First-principles data

S5SnSr4 [Imm2, #44]; HSE06 hybrid DFT; magnetic moment 0.00 μB per formula unit
B2CrNiPd2 [C222, #21]; DFT (PBE) (remark: another spin order may be lower); magnetic moment 1.4 μB per formula unit
Ca4Co3NiO4 [Fmmm, #69]; r2SCAN meta-GGA (remark: another spin order may be lower); total magnetic moment 3.02 μB/formula unit
GaTc2Ti3 [P4/mmm, #123]; r2SCAN meta-GGA; total magnetic moment 0.00 μB per formula unit
Cu3MgO4 [Amm2, #38]; r2SCAN meta-GGA (remark: another spin order may be lower); magnetic moment 2.89 μB/formula unit
K3LaO8P2 [P21/m, #11]; r²SCAN+rVV10; total spin moment per formula unit 0.00 μB
Al3Co2Mn [P4/mmm, #123]; r2SCAN meta-GGA; total magnetic moment 0.00 μB per formula unit
LiPSi [Imm2, #44]; HSEsol; total magnetic moment 0.00 μB per formula unit
Br4Li2Mn [Cmmm, #65]; r²SCAN+U; magnetic moment per formula unit 0.00 μB
Sb5Se4Ta28 [P-42m, #111]; r2SCAN meta-GGA; magnetic moment 0.00 μB per formula unit
C7OTh8 [Fm-3m, #225]; r2SCAN meta-GGA; magnetic moment 0.00 μB/formula unit
FeGeNSr2 [P21/m, #11]; r2SCAN meta-GGA; magnetic moment 0.00 μB/formula unit
AgGaU [P63/mmc, #194]; WC (remark: another spin order may be lower); magnetic moment per formula unit 2.80 μB
Au4Si4Sr3 [Immm, #71]; r2SCAN meta-GGA; magnetic moment per formula unit 0.00 μB
Ag2GeSeS2 [Cmc21]; r²SCANh; magnetic moment 0.00 μB/formula unit
Ag3Co2CuSn2 [P-4m2, #115]; DFT (PBEsol) (remark: another spin order may be lower); magnetic moment per formula unit 1.46 μB
InN2Y3 [P63/mmc, #194]; DFT-LDA; magnetic moment 0.00 μB/formula unit
B2La5N6 [C2/m, #12]; r²SCAN+rVV10; total magnetic moment 0.00 μB per formula unit
GaNi5Se8 [F-43m, #216]; r2SCAN meta-GGA; magnetic moment 3.00 μB/formula unit
AgAuPbS2 [C2/c, #15]; r²SCAN+rVV10; magnetic moment per formula unit 0.00 μB
CsCl-type AlGd [Pm-3m, #221]; r2SCAN meta-GGA; total spin moment per formula unit 0.00 μB
Ca2GaO6Os [Fm-3m, #225]; DFT (PBEsol) (remark: not the ground state); total spin moment 2.54 μB/formula unit
Ba2PdTeO6 [Fm-3m]; HSE06 hybrid DFT; total spin moment 0.00 μB/formula unit
O4PtSn [P21212, #18]; r2SCAN meta-GGA; net moment 0.00 μB/formula unit